Computed values

Compound & Space group & Theory & E_onset (direct absorption, α = 1/μm) [eV] & Calculated offset of the absorption onset above the band gap [eV] & E_onset (direct absorption, α = 10/μm) [eV] & Direct absorption coefficient at 589 nm [per μm] & Maximum theoretical PV efficiency for a 0.5-micrometer-thick absorber (direct absorption only) [%] \\
\hline
orthorhombic RbBe₂B₂O₄(BO₃) & No. 31 & r2SCAN shifted to the HSE06 gap & 7.06 & 0.40 & 8.40 & 0.00 & 0.0 \\
orthorhombic NH₄CoPO₄·H₂O & No. 62 & r2SCAN+U+rVV10 shifted to the HSE06 gap & 4.93 & 0.29 & 7.23 & 0.00 & 0.0 \\